AMSET without the carriers' screening of phonons (r²SCAN's bands fitted to HSE06's, with spin-orbit coupling) run on tetragonal IrCoTi2Li2Si2 (I-42d), temperature: 900, bands: hse06, carriers: holes, doping: 19 finished: thermoelectric power from AMSET for 10¹⁹ holes/cm³ at 900 K = 645 uV/K, peak thermoelectric power factor (PF) for holes calculated with AMSET at 900 K = 42.3 μW/(cm K²), doping-optimised p-type AMSET power factor along the most favourable axis at 900 K = 50.2 μW/(cm K²), AMSET peak σS² along the most favorable axis divided by σS² along the least favorable axis at equal p-type doping and 900 K = 1.9, peak p-type ZT at 900 K with an assumed lattice thermal conductivity = 1.96